Within r2SCAN shifted to the HSE06 gap, Zn4V2O9 (P21, No. 4) is found to have an onset of direct absorption at 1 per μm of 4.27 eV, a computed onset above band gap of 0.27 eV, an onset of direct absorption at 10 per μm of 4.59 eV, a direct absorption at 589 nm of 0.00 per μm and an efficiency of an ideal solar cell 0.5 μm thick by direct absorption of 0.0 %.